First-principles data

Cu6 Ge1 Se8 Ti1 (F-43m, #216) | r²SCAN | absorption of a small sphere in water (400 to 700 nm): 18 μm²/μm³ | absorption of a small sphere in water (700 to 1350 nm): 9.8 μm²/μm³
Ba2AgAu4Ga3 (P-4m2) | r²SCAN | absorption of a small sphere in water (400 to 700 nm): 26 μm²/μm³ | absorption of a small sphere in water (700 to 1350 nm): 5.2 μm²/μm³
Li5Ni3N3 (P-62m) | r²SCAN | absorption of a small sphere in water (400 to 700 nm): 17 μm²/μm³ | absorption of a small sphere in water (700 to 1350 nm): 4.5 μm²/μm³
Ca2 Pd2 Zn1 (C2/c, #15) | r²SCAN | absorption of a small sphere in water (400 to 700 nm): 29 μm²/μm³ | absorption of a small sphere in water (700 to 1350 nm): 6.3 μm²/μm³